r²SCAN+rVV10 gives a-Ag15Sb21Te56Se8 (at.%) (remark: a learned potential made the glass) a vibrational contribution to the entropy at room temperature of 6.07 k_B per atom and a zero point energy EZP of 16.8 meV/atom. r²SCAN+rVV10 predicts that a-Ga28As36S36 (at.%) (remark: a learned potential made the glass) has a vibrational contribution to the entropy at room temperature of 3.92 k_B per atom and a zero point energy EZP of 36.2 meV/atom. r²SCAN+rVV10 predicts that a-(B2O3)0.392(Al2O3)0.275(SiO2)0.333 (remark: a learned potential made the glass) has a vibrational contribution to the entropy at room temperature of 1.61 k_B per atom and a zero point energy EZP of 112 meV/atom. r²SCAN+rVV10 predicts that a-(HfO2)0.561(La2O3)0.187(Al2O3)0.173(Ta2O5)0.079 (remark: a learned potential made the glass) has a vibrational contribution to the entropy at room temperature of 2.45 k_B per atom and a zero point energy EZP of 68.8 meV/atom. r²SCAN+rVV10 gives a-Si0.95B0.05O1.436N0.359 (remark: a learned potential made the glass; the cells have voids) a vibrational contribution to the entropy at room temperature of 1.56 k_B per atom and a zero point energy EZP of 107 meV/atom. r²SCAN+rVV10 gives a-(TiO2)0.743(Nb2O5)0.138(Sc2O3)0.06(ZrO2)0.06 (remark: a learned potential made the glass) a vibrational contribution to the entropy at room temperature of 2.13 k_B per atom and a zero point energy EZP of 73.3 meV/atom. r²SCAN+rVV10 gives a-Ge27Te38Se35 (at.%) (remark: a learned potential made the glass) a vibrational contribution to the entropy at room temperature of 5.30 k_B per atom and a zero point energy EZP of 23.9 meV/atom. r²SCAN+rVV10 gives a-Ge32Si29Te39 (at.%) (remark: a learned potential made the glass) a vibrational contribution to the entropy at room temperature of 4.46 k_B per atom and a zero point energy EZP of 33.1 meV/atom. r²SCAN+rVV10 predicts that a-As14Sb16Se70 (at.%) (remark: a learned potential made the glass) has a vibrational contribution to the entropy at room temperature of 5.29 k_B per atom and a zero point energy EZP of 23.7 meV/atom. r²SCAN+rVV10 gives a-(SiO2)0.827(B2O3)0.117(ZrO2)0.056 (remark: a learned potential made the glass; the cells have voids) a vibrational contribution to the entropy at room temperature of 1.72 k_B per atom and a zero point energy EZP of 108 meV/atom. r²SCAN+rVV10 gives a-Hf0.51La0.29Sc0.2O1.298N0.305 (remark: a learned potential made the glass) a vibrational contribution to the entropy at room temperature of 2.62 k_B per atom and a zero point energy EZP of 62.3 meV/atom. r²SCAN+rVV10 predicts that a-In2O3–Ga2O3 (75 mol% In2O3, 25 mol% Ga2O3) (remark: a learned potential made the glass) has a vibrational contribution to the entropy at room temperature of 2.63 k_B per atom and a zero point energy EZP of 62.3 meV/atom. r²SCAN+rVV10 predicts that a-(Y2O3)0.227(HfO2)0.405(ZrO2)0.368 (remark: a learned potential made the glass) has a vibrational contribution to the entropy at room temperature of 2.44 k_B per atom and a zero point energy EZP of 64.6 meV/atom. r²SCAN+rVV10 predicts that a-Ge31Sb34Te35 (at.%) (remark: a learned potential made the glass) has a vibrational contribution to the entropy at room temperature of 5.50 k_B per atom and a zero point energy EZP of 21.0 meV/atom. r²SCAN+rVV10 gives a-Ge22As19Te28Se31 (at.%) (remark: a learned potential made the glass) a vibrational contribution to the entropy at room temperature of 5.15 k_B per atom and a zero point energy EZP of 24.9 meV/atom. r²SCAN+rVV10 predicts that amorphous Ge29Sb18Se53 (remark: a learned potential made the glass) has a vibrational contribution to the entropy at room temperature of 5.05 k_B per atom and a zero point energy EZP of 25.0 meV/atom.